DFT results

crystal & theory & remark & ΔE$_{form}$ [eV/atom] \\
\hline
glassy germanium-silicon-antimony-selenium (17 at.% Ge, 15 at.% Si, 24 at.% Sb and 44 at.% Se) & r²SCAN+D3 & a learned potential made the glass & -0.149 \\
glassy Al$_{18.9}$La$_{13.6}$Ta$_{5.3}$O$_{62.1}$ & r²SCAN & a learned potential made the glass & -3.349 \\
glassy Si$_{25.9}$Al$_{12.8}$O$_{41.7}$N$_{19.6}$ & r²SCAN & a learned potential made the glass & -2.302 \\
glassy germanium-antimony-tellurium-selenium (5 at.% Ge, 24 at.% Sb, 17.8 at.% Te and 53.2 at.% Se) & r²SCAN+D3 & a learned potential made the glass & -0.107 \\
glassy Si$_{18.3}$Y$_{15.7}$Ti$_{3.4}$O$_{53.8}$N$_{8.8}$ & r²SCAN & a learned potential made the glass & -3.041 \\
glassy Al$_{13.9}$Si$_{9.9}$Mg$_{8.7}$La$_{7.2}$O$_{60.2}$ & r²SCAN & a learned potential made the glass & -3.158 \\
amorphous 53.8Al$_2$O$_3$–36.9SiO$_2$–9.2TiO$_2$ (mol%) & r²SCAN & a learned potential made the glass & -3.063 \\
glassy arsenic-antimony-tellurium-selenium (30 at.% As, 20 at.% Sb, 23.5 at.% Te and 26.5 at.% Se) & r²SCAN+D3 & a learned potential made the glass & -0.003 \\
glassy Si$_{19.2}$Al$_{17}$O$_{63.8}$ & r²SCAN & a learned potential made the glass & -2.974 \\
glassy Si$_{19.9}$Sr$_9$Sc$_{7.8}$Ti$_{2.3}$O$_{52.4}$N$_{8.5}$ & r²SCAN & a learned potential made the glass & -2.927 \\
glassy germanium-tellurium-selenium (21 at.% Ge, 15.8 at.% Te and 63.2 at.% Se) & r²SCAN+D3 & a learned potential made the glass & -0.091 \\
glassy Si$_{32.2}$Sr$_{1.7}$O$_{66.1}$ & r²SCAN & a learned potential made the glass & -2.928 \\
glassy germanium-tellurium-selenium (39 at.% Ge, 30.5 at.% Te and 30.5 at.% Se) & r²SCAN+D3 & a learned potential made the glass & -0.061 \\
glassy Si$_{13.8}$Al$_{11.9}$La$_{9.6}$Ta$_{3.1}$O$_{50.6}$N$_{11.1}$ & r²SCAN & a learned potential made the glass & -2.845 \\